When C22H26F6N6O8PtS2 (space group P-1) is calculated with r²SCAN+rVV10, the SOC-corrected cohesive energy is 4.66 eV atom⁻¹.
We ran r²SCAN+rVV10 on Rb2PtCl4F2 (space group I4/mmm) and found that its SOC-corrected cohesive energy is 3.38 eV atom⁻¹.
We ran DFT-r2SCAN on K2PtF8 (space group C2/m) and found that its SOC-corrected cohesive energy is 3.22 eV atom⁻¹.
We ran DFT-r2SCAN on KLuTa6Cl18 (space group R3) and found that its SOC-corrected cohesive energy is 4.55 eV atom⁻¹.
We ran DFT-r2SCAN on K2LiTa6O12(PO4)3 (space group P1) and found that its SOC-corrected cohesive energy is 6.39 eV atom⁻¹.
We ran DFT-r2SCAN on MgOsO4 (space group Cmmm) and found that its SOC-corrected cohesive energy is 5.22 eV atom⁻¹.
When Rb2K3OsO6 (space group C2/m) is calculated with DFT-r2SCAN, the SOC-corrected cohesive energy is 3.92 eV atom⁻¹.
We ran DFT-r2SCAN on TiRuIrAl (space group F-43m) and found that its SOC-corrected cohesive energy is 6.26 eV atom⁻¹.